Calculated properties

Within DFT (r2SCAN), IrO3 (R-3c) is found to have a volume of the unit cell (hexagonal axes) of 255.4 Å³ and a number of atoms in the cell of 24.

GaAgPt2 (P4/mmm) was studied in AM05, where its volume of the unit cell equals 60.36 Å³ and its number of formula units Z equals 1.

Within DFT (r2SCAN), Zn8Ir4Ca (I4/mmm) is found to have a volume of the unit cell of 407.2 Å³ and a number of formula units Z of 2.

TaNbN2 (C2/m) was studied in MACE-MPA-0 (machine-learned potential), where its volume of the unit cell equals 173.2 Å³ and its number of formula units Z equals 4.

CaSiN2 (calcium silicon nitride) (Cmce) was studied in DFT (r2SCAN), where its volume of the unit cell (Z = 8) equals 401.6 Å³.

Hf4ZnN2 (Cmcm) was studied in DFT (r2SCAN), where its volume of the unit cell equals 416.4 Å³, its number of atoms in the cell equals 28 and its volume per atom equals 14.87 Å³.

Within SCAN, Mg5HgS3Se3 (P3m1) is found to have a volume of the unit cell of 296.7 Å³ and a number of atoms in the cell of 12.

Within DFT-PBEsol, Fe2SrO3 (Cmmm) is found to have a volume of the unit cell of 153.0 Å³, a number of formula units Z of 2 and a volume per atom of 12.75 Å³.

Within r2SCAN+D4, Zn5SSe2Te2 (I-4m2) is found to have a volume of the unit cell (20 atoms) of 479.6 Å³ and a volume per atom of 23.98 Å³.

HfFeRhAl (F-43m) was studied in DFT (r2SCAN), where its volume of the unit cell equals 230.7 Å³ and its number of formula units Z equals 4.

PbSnS2 (Imma) was studied in DFT-PBEsol, where its volume of the unit cell equals 789.7 Å³ and its number of formula units Z equals 8.

Within DFT (r2SCAN), GaTaMn2 (P4/mmm) is found to have a volume of the unit cell of 57.44 Å³ and a number of atoms in the cell of 4.

CuAsTeSe (C2/m) was studied in r2SCAN+rVV10, where its volume of the unit cell equals 1190 Å³ and its number of formula units Z equals 12.

Within DFT-PBEsol, Mn4Te3Se (Pm-3m) (remark: not the ground state) is found to have a volume of the unit cell of 169.8 Å³ and a number of atoms in the cell of 8.

Within r2SCAN+D3(BJ)-ATM, BaCdBO3F (P-6) is found to have a volume of the unit cell (Z = 1) of 103.7 Å³.

In2Ge2Te7 (Fd-3m) was studied in hybrid DFT (HSE06), where its volume of the unit cell equals 2769 Å³, its number of formula units Z equals 8 and its volume per atom equals 31.46 Å³.